Calculated properties

Task: estimate the optPBE-vdW result for SrAu2Zn2 intermetallic [I4/mmm].
Answer: lowest optical phonon at the zone centre (negative if imaginary) 52.57 cm⁻¹

Q: What does r2SCAN+D4 give for KClF2 [R-3m]?
A: The lowest optical phonon at the zone centre (negative if imaginary) is 92.20 cm⁻¹, the mean electronic relative permittivity is 2.050, the long-wavelength refractive index (mean over directions) is 1.432 and the birefringence (extraordinary less ordinary index) is 0.270.